Simulation summary

| compound | space group | case | method | result |
|---|---|---|---|---|
| Hf$_2$Ir$_2$Co$_2$InGa | P$\bar{4}$m2 | - | PET-OMat-S (machine-learned potential) | bulk modulus 175 GPa |
| Co-Pt-Ni compound Co$_4$PtNi | P6/mmm | under 9 GPa pressure | HSE06 | calculated band gap 0.00 eV |
| strontium zirconium fluoride SrZrF$_6$ | Cmme | - | r2SCAN | quadrupole coupling size (Zr) 36.9 MHz; highest NQR line (Zr) 11.1 MHz |
| Ta-Ni compound Ta$_2$Ni | Fmmm | - | r2SCAN | interband ε2 (3 eV) 14; interband ε2 (5 eV) 16 |